Within SevenNet-l3i5 (machine-learned potential), CoPd₂Mn in I4/mmm is found to have a unit cell volume (Z = 2) of 112.4 Å³.
Within mBEEF, GaInS₂ in I4/mcm is found to have a cell volume V (16 atoms) of 375.5 Å³.
Within PET-OMat-S (machine-learned potential), ZrHfFeLiO₆ in R3 is found to have a cell volume V (hexagonal axes, Z = 3) of 351.2 Å³.
NaK₃C₄N₄ in Pm was studied in r2SCAN, where its unit cell volume equals 428.3 Å³ and its number of formula units Z equals 1.